Simulation summary

PBEsol+DMFT predicts that ZrMo₂Se₈ [C2/m] has an electronic specific heat coefficient C_el/T of 15.41 mJ/(mol K²).
PBEsol+DMFT predicts that SrCo₂Sb₂ [I4/mmm] has an electronic specific heat coefficient C_el/T of 30.825 mJ/(mol K²).
PBEsol+DMFT gives VWRu [P4/nmm] an electronic specific heat coefficient C_el/T of 5.679 mJ/(mol K²).
PBEsol+DMFT gives Al₃W₂V [P4/mmm] an electronic specific heat coefficient C_el/T of 18.348 mJ/(mol K²).
PBEsol+DMFT gives Sc2FeRu3C2P2 [Cm] (-1.6% biaxial strain in the (100) plane) an electronic specific heat coefficient C_el/T of 10.90 mJ/(mol K²).
PBEsol+DMFT predicts that WMo₂Ru₂ [Fmm2] has an electronic specific heat coefficient C_el/T of 13.785 mJ/(mol K²).
PBEsol+DMFT predicts that KRuO₃ [R3̄] has an electronic specific heat coefficient C_el/T of 7.180 mJ/(mol K²).
PBEsol+DMFT predicts that CoNiV₂Sb₄ [P3̄m1] has an electronic specific heat coefficient C_el/T of 24.680 mJ/(mol K²).
PBEsol+DMFT gives Heusler TiCo₂Al [Fm3̄m] (+1.2% biaxial strain in the (001) plane) an electronic specific heat coefficient C_el/T of 18.532 mJ/(mol K²).
PBEsol+DMFT predicts that the (110) surface of TiFeIrGa [F-43m] (6.3 Å film) has an electronic specific heat coefficient C_el/T of 25.040 mJ/(mol K²).
PBEsol+DMFT gives La2Ni2SnSiAs2 [P4mm] an electronic specific heat coefficient C_el/T of 13.104 mJ/(mol K²).
PBEsol+DMFT predicts that Ni₂ZnPb₄ [C2/m] has an electronic specific heat coefficient C_el/T of 9.394 mJ/(mol K²).
PBEsol+DMFT gives MoCr2C [Cmcm] an electronic specific heat coefficient C_el/T of 7.568 mJ/(mol K²).
PBEsol+DMFT predicts that Cu3SeF8 [C222] (on the lattice of Cu3TeF8) has an electronic specific heat coefficient C_el/T of 44.22 mJ/(mol K²).
PBEsol+DMFT predicts that Nb₂C₃ [Cmcm] (on the lattice of Nb2B3) has an electronic specific heat coefficient C_el/T of 5.285 mJ/(mol K²).
PBEsol+DMFT gives Mn2Fe4Ni [R-3m] an electronic specific heat coefficient C_el/T of 44.793 mJ/(mol K²).
PBEsol+DMFT predicts that Pt3NbSe2Te6 [P3m1] has an electronic specific heat coefficient C_el/T of 20.20 mJ/(mol K²).
PBEsol+DMFT gives Ru₂Al₃ [Fmmm] an electronic specific heat coefficient C_el/T of 3.100 mJ/(mol K²).
PBEsol+DMFT predicts that FeB [Pnma] has an electronic specific heat coefficient C_el/T of 22.24 mJ/(mol K²). Experimentally, FeB (Pnma) has a Sommerfeld coefficient of 10.33 mJ/(mol K²).
PBEsol+DMFT predicts that Ta₂SnMoS₆Se₂ [Pm] (1 + 1 superlattice) has an electronic specific heat coefficient C_el/T of 11.17 mJ/(mol K²).
PBEsol+DMFT gives SmRh₂Si₂ [Fmmm] an electronic specific heat coefficient C_el/T of 6.500 mJ/(mol K²).
PBEsol+DMFT gives C14 TaCo2 [P63/mmc] (+1.5% uniaxial strain along [11-20]) an electronic specific heat coefficient C_el/T of 13.023 mJ/(mol K²).
PBEsol+DMFT gives BaVS₃(010) surface [Cmc2₁] (11.4 Å film) an electronic specific heat coefficient C_el/T of 22.865 mJ/(mol K²).
PBEsol+DMFT predicts that PtPd₃ [P6̄m2] has an electronic specific heat coefficient C_el/T of 25.220 mJ/(mol K²).